Simulation summary

Compound & Symmetry & Functional & Remark & Result \\
\hline
beta-TaNO & P21/c & DFT-LDA & - & volume of the conventional unit cell 125.1 Å³; number of formula units Z 4; volume per atom 10.43 Å³ \\
V$_5$Se$_3$S & No. 8 & MACE-MPA-0 (machine-learned potential) & - & volume of the conventional unit cell (18 atoms) 277.5 Å³ \\
TlSe-type In$_{0.5}$Ga$_{0.5}$Se & - & GGA-PBE & - & volume of the conventional unit cell 427.7 Å³; number of atoms in the cell 16 \\
In$_{23}$OsSc$_8$ & No. 123 & r2SCAN meta-GGA & - & volume of the conventional unit cell 705.0 Å³; number of atoms in the cell 32; volume per atom 22.03 Å³ \\
TiVC2 & P4/mmm & GGA-PBEsol & - & volume of the conventional unit cell 37.13 Å³; number of atoms in the cell 4 \\
SnBi$_2$Te$_4$ & No. 166 & vdW-DF3-opt2 & - & volume of the conventional unit cell (hexagonal axes) 708.5 Å³; number of formula units Z 3; volume per atom 33.74 Å³ \\
Al$_{12}$V & No. 204 & r2SCAN+rVV10 & - & volume of the conventional unit cell 423.9 Å³; number of formula units Z 2; volume per atom 16.30 Å³ \\
Ga5Al3As8 & R3m & PET-OMAD-S (machine-learned potential) & - & volume of the conventional unit cell (hexagonal axes) 1094 Å³; number of formula units Z 3 \\
CrTi$_4$N$_5$ & No. 139 & r2SCAN meta-GGA & not the ground state & volume of the conventional unit cell 187.5 Å³; number of formula units Z 2 \\
KNaPtAs2 & Cmcm & HSE06 hybrid DFT & - & volume of the conventional unit cell (20 atoms) 501.6 Å³ \\
TiScCaBaO$_6$ & No. 216 & r2SCAN meta-GGA & - & volume of the conventional unit cell (Z = 4) 520.6 Å³ \\
GaZnMn & No. 194 & r2SCAN meta-GGA & - & volume of the conventional unit cell 87.30 Å³; number of atoms in the cell 6 \\
Al$_2$ScYN$_4$ & No. 166 & r2SCAN meta-GGA & - & volume of the conventional unit cell (hexagonal axes) 254.6 Å³; number of atoms in the cell 24 \\
Ti3MoAl2 & P4/mmm & r2SCAN meta-GGA & - & volume of the conventional unit cell 96.49 Å³; number of formula units Z 1 \\
Tl2PO3 & Pbca & r2SCAN meta-GGA & - & volume of the conventional unit cell (Z = 8) 902.4 Å³; volume per atom 18.80 Å³ \\
SnPt$_6$Ni$_2$ & No. 12 & r2SCAN meta-GGA & - & volume of the conventional unit cell (18 atoms) 267.8 Å³ \\
AlH3 & R-3c & AM05 & - & volume of the conventional unit cell (hexagonal axes) 196.1 Å³; number of formula units Z 6 \\
Mg$_2$YSbO$_6$ & No. 146 & r2SCAN+D3(BJ) & - & volume of the conventional unit cell (hexagonal axes) 346.6 Å³; number of atoms in the cell 30 \\
V$_2$Cu$_2$F$_{15}$ & No. 2 & r2SCAN+U & - & volume of the conventional unit cell 248.9 Å³; number of formula units Z 1; volume per atom 13.10 Å³ \\
EuTiP$_2$O$_8$ & No. 5 & r2SCAN meta-GGA & - & volume of the conventional unit cell (24 atoms) 303.1 Å³ \\
ScIn$_4$O$_6$HCl$_4$ & No. 11 & optB86b-vdW & - & volume of the conventional unit cell 562.9 Å³; number of atoms in the cell 32; volume per atom 17.59 Å³ \\
CsInO2 & I-42d & r2SCAN+rVV10 & - & volume of the conventional unit cell 328.3 Å³; number of atoms in the cell 16 \\
cubic NbNaO$_3$ & - & PET-OMat-S (machine-learned potential) & - & volume of the conventional unit cell (Z = 1) 64.37 Å³; volume per atom 12.87 Å³ \\
In$_2$PtLi & No. 225 & MACE-MPA-0 (machine-learned potential) & - & volume of the conventional unit cell (16 atoms) 289.3 Å³ \\
Zn2AsN3 & Cmc21 & HSE06 hybrid DFT & - & volume of the conventional unit cell 276.5 Å³; number of atoms in the cell 24 \\
Rh$_2$Ca$_3$H$_{12}$ & No. 164 & r2SCAN meta-GGA & - & volume of the conventional unit cell (17 atoms) 170.2 Å³ \\
In$_4$SbAs$_3$ & No. 215 & r2SCAN+D3(BJ) & - & volume of the conventional unit cell 237.5 Å³; number of formula units Z 1 \\
Sn2GeSi & P-4m2 & GFN1-xTB (tight binding) & - & volume of the conventional unit cell (4 atoms) 111.7 Å³ \\
SnZn$_4$O$_5$ & No. 29 & r2SCAN+rVV10 & - & volume of the conventional unit cell (40 atoms) 532.8 Å³ \\
InGaNAs & No. 31 & vdW-DF3-opt2 & - & volume of the conventional unit cell (Z = 2) 152.2 Å³ \\
Na2CdSnS4 & I-4 & r2SCAN meta-GGA & - & volume of the conventional unit cell 427.5 Å³; number of formula units Z 2; volume per atom 26.72 Å³ \\
Au$_3$Fe$_4$CaO$_{12}$ & No. 204 & r2SCAN+U & - & volume of the conventional unit cell (40 atoms) 435.2 Å³; volume per atom 10.88 Å³ \\